DFT results

hexagonal ordered W₀.₅Mo₀.₅O₂ (P-6m2) was studied in vdW-DF-C09, where its unit cell volume (6 atoms) equals 67.72 Å³.
Within r2SCAN, orthorhombic Al₃GaP₃As (Amm2) is found to have a cell volume V of 336.9 Å³ and a number of formula units Z of 2.
Within HSE06, vaterite-type erbium orthoborate (C2/c) is found to have a volume of the unit cell (Z = 12) of 634.2 Å³.
Within PET-MAD-S 1.6 (machine-learned potential), orthorhombic GaIn₂Pt₃La₃ (Amm2) is found to have a conventional cell volume (18 atoms) of 418.1 Å³.
tetragonal Ni₂CrMg₅O₈ (P4/mmm) was studied in PBEsol, where its unit cell volume (16 atoms) equals 148.2 Å³ and its volume per atom equals 9.263 Å³.
Within LDA, monoclinic Sn₃Co₃Si (Cm) is found to have a volume of the unit cell (Z = 2) of 223.8 Å³.
monoclinic Al₄Cu₂MoNb (C2) was studied in MACE-MPA-0 (machine-learned potential), where its unit cell volume (48 atoms) equals 711.6 Å³.
rhombohedral H₃O₄I (R3c) was studied in r2SCAN+D4, where its conventional cell volume (hexagonal axes, Z = 6) equals 499.7 Å³ and its volume per atom equals 10.41 Å³.
Within PBE+D3(BJ), rhombohedral InBiSe₂Te (R3m) is found to have a unit-cell volume (hexagonal axes, 15 atoms) of 427.9 Å³.
cubic InZnPt (F-43m) was studied in PBEsol, where its unit cell volume (12 atoms) equals 231.9 Å³.
Within PBEsol, tetragonal VTaO₅ (I4mm) is found to have a unit cell volume (14 atoms) of 236.8 Å³.
tetragonal InPt₅Ge (P4/mmm) was studied in PBEsol, where its conventional cell volume (Z = 1) equals 112.8 Å³ and its volume per atom equals 16.12 Å³.